GGA-PBEsol gives BaScS₂F [#123] a lowest zone-center optical phonon frequency (negative if imaginary) of 65.15 1/cm, an average ε_∞ of 6.200, an average lattice thermal conductivity at 300 K of 4.096 W/(m·K), a κ_L perpendicular to c at 300 K of 3.793 W/(m·K), a phonon thermal conductivity along the c-axis at 300 K of 4.701 W/(m·K) and a direction-averaged lattice contribution to the thermal conductivity at 300 K with every element isotopically pure of 4.105 W/(m·K).

r²SCAN predicts that theta-Al₂O₃ (+2% (001) biaxial strain, out-of-plane dimension fixed) has a lowest zone-center optical phonon frequency (negative if imaginary) of 197.9 1/cm, an average ε_∞ of 2.990 and an orientationally averaged refractive index in the long-wavelength limit of 1.729. In the lab, unstrained Al2O3 (R-3c) shows an electronic permittivity of 3.1 (single crystal, 300 K). In the lab, unstrained Al2O3 (phase not stated) shows a refractive index of 1.76 (at 760 nm).

PET-OMAD-S (machine-learned potential) gives intermetallic In₂Pb₅ [#166] a lowest zone-center optical phonon frequency (negative if imaginary) of 18.21 1/cm.

SevenNet-l3i5 (machine-learned potential) gives NbRh2Hg [I4/mmm] (remark: doubtful: it relaxed to a cell whose proportions differ from the given one's by over 8%) a lowest zone-center optical phonon frequency (negative if imaginary) of -67.61 1/cm.